Calculated properties

crystal, space group, method, remark, result
C₉H₁₄AgN₃O₅, #2, r2SCAN+rVV10, -, shear modulus of elasticity 6.0 GPa; Young's modulus E 16.2 GPa; Poisson coefficient 0.35; volumetric mass density 2.03 g/cc; incompressibility K 16.3 GPa; A^U 3.0
CoSi₂WZr, #119, BEEF-vdW, -, single-crystal elastic constant C13 141.6 GPa; single-crystal elastic constant C33 285.9 GPa; single-crystal elastic constant C44 56.23 GPa; largest local magnetic moment (spin contribution) 0.999 Bohr magnetons; Voigt-Reuss-Hill Poisson ratio ν_VRH 0.357; longitudinal sound speed in the polycrystalline material 5.453 km/s
CaAuZn2, Cmcm, r²SCAN, "metallic, and in good metals electrons carry most of the heat", K/G 3.02; longitudinal speed of sound 3.59 km/s; vt 1.72 km/s; Debye velocity 1.94 km/s; Debye temperature 214 K; κ_min 0.54 W/m-K
FePtRuV, #47, r²SCAN, -, μ_0M_s 0.53 T; electron spin polarisation at εF -55 %